First-principles data

1. monoclinic La4RhIrTe2 [P2/m]: r2SCAN+rVV10 absorption of a small sphere in water (400 to 700 nm) 9.5 μm²/μm³, absorption of a small sphere in water (700 to 1350 nm) 6.9 μm²/μm³
2. monoclinic Pd5Sb [C2/m]: r2SCAN absorption of a small sphere in water (400 to 700 nm) 19 μm²/μm³, absorption of a small sphere in water (700 to 1350 nm) 4.0 μm²/μm³
3. tetragonal Hf2NiPtCu2Al2 [P-4m2]: r2SCAN absorption of a small sphere in water (400 to 700 nm) 15 μm²/μm³, absorption of a small sphere in water (700 to 1350 nm) 4.7 μm²/μm³
4. monoclinic Ce2WMoN6 [P2_1/c]: r2SCAN absorption of a small sphere in water (400 to 700 nm) 14 μm²/μm³, absorption of a small sphere in water (700 to 1350 nm) 7.8 μm²/μm³
5. monoclinic La2Ni2Zn [C2/c]: r2SCAN absorption of a small sphere in water (400 to 700 nm) 14 μm²/μm³, absorption of a small sphere in water (700 to 1350 nm) 4.5 μm²/μm³
6. rhombohedral Ca3Pd4 [R-3]: r2SCAN absorption of a small sphere in water (400 to 700 nm) 28 μm²/μm³, absorption of a small sphere in water (700 to 1350 nm) 7.4 μm²/μm³
7. tetragonal Ba2Sc2Sb2S [I4/mmm]: r2SCAN+rVV10 absorption of a small sphere in water (400 to 700 nm) 13 μm²/μm³, absorption of a small sphere in water (700 to 1350 nm) 8.6 μm²/μm³
8. tetragonal Ba4PdAu [P4/mmm]: r2SCAN absorption of a small sphere in water (400 to 700 nm) 35 μm²/μm³, absorption of a small sphere in water (700 to 1350 nm) 7.1 μm²/μm³
9. trigonal Mg3Ag2Zn2Ga4 [P-3m1]: r2SCAN absorption of a small sphere in water (400 to 700 nm) 10 μm²/μm³, absorption of a small sphere in water (700 to 1350 nm) 4.0 μm²/μm³
10. orthorhombic LaPdAu2 [Pmmn]: r2SCAN absorption of a small sphere in water (400 to 700 nm) 18 μm²/μm³, absorption of a small sphere in water (700 to 1350 nm) 6.0 μm²/μm³
11. tetragonal In3SnTe4 [I4/mmm]: r2SCAN+rVV10 absorption of a small sphere in water (400 to 700 nm) 12 μm²/μm³, absorption of a small sphere in water (700 to 1350 nm) 9.1 μm²/μm³
12. orthorhombic SrPdCuAl5 [Imm2]: r2SCAN absorption of a small sphere in water (400 to 700 nm) 12 μm²/μm³, absorption of a small sphere in water (700 to 1350 nm) 5.6 μm²/μm³
13. tetragonal Y5ZnS4 [I4/m]: r2SCAN absorption of a small sphere in water (400 to 700 nm) 31 μm²/μm³, absorption of a small sphere in water (700 to 1350 nm) 7.0 μm²/μm³
14. Ca3Cu2Ga4 [C2/m]: r2SCAN absorption of a small sphere in water (400 to 700 nm) 21 μm²/μm³, absorption of a small sphere in water (700 to 1350 nm) 5.2 μm²/μm³
15. tetragonal BaIrAuSb2 [P4/nmm]: r2SCAN+rVV10 absorption of a small sphere in water (400 to 700 nm) 21 μm²/μm³, absorption of a small sphere in water (700 to 1350 nm) 9.5 μm²/μm³
16. monoclinic Ag3Zn2 [C2/c]: r2SCAN absorption of a small sphere in water (400 to 700 nm) 21 μm²/μm³, absorption of a small sphere in water (700 to 1350 nm) 1.5 μm²/μm³